orthorhombic NiHf3C in Cmcm | r2SCAN | interband ε2 (0.5 eV): 55 | interband ε2 (0.75 eV): 41 | interband ε2 (1 eV): 32 | interband ε2 (1.25 eV): 30 | interband ε2 (1.5 eV): 29 | interband ε2 (2 eV): 18
tetragonal AlCu2BS4 in I-4 | r2SCAN | rms displacement along one axis (B, 0 K): 5.8 pm | rms displacement along one axis (B, 300 K): 8.0 pm | rms displacement along one axis (Al, 0 K): 5.0 pm | rms displacement along one axis (Al, 300 K): 8.1 pm | rms displacement along one axis (S, 0 K): 4.6 pm | rms displacement along one axis (S, 300 K): 7.7 pm
cubic Be13Yb in Fm-3c | r2SCAN | reflectance (450 nm): 45 % | reflectance (550 nm): 54 % | reflectance (633 nm): 55 % | reflectance (650 nm): 55 %
fergusonite samarium niobate | PBEsol | formation energy: -3.2 eV/atom
tetragonal Sr3BaS4 in P4/mmm | r2SCAN+rVV10 | electron mass (in the ab plane): 0.35 m_e | electron mass (along c): 1.1 m_e
monoclinic PbNaCsS2 in C2/m | r2SCAN+rVV10 | nearest neighbours (Na–S): 2.65 Å | nearest neighbours (Pb–S): 2.68 Å | nearest neighbours (Cs–S): 3.39 Å
CsGdP4O12 in P21/c, at 300 K | r2SCAN | median free path (heat carriers): 22 nm | median speed (heat carriers): 2.1 km/s | median lifetime (heat carriers): 9.7 ps
1L-BiI3/1L-PtSeTe | r2SCAN+rVV10 with HSE06 band edges (remark: this method failed a lab check: barrier for holes) | hole barrier from the lower sheet into the upper: 1.944 eV